Simulation summary

Crystal; Space group; Functional; AFQMC atomic volume [Å³ per atom]; Bulk modulus from auxiliary-field quantum Monte Carlo [GPa]
TlKO₂; R3̄m, No. 166; AFQMC on the volume (with the RPA's size correction and r2SCAN+rVV10's curve); 15.55; 90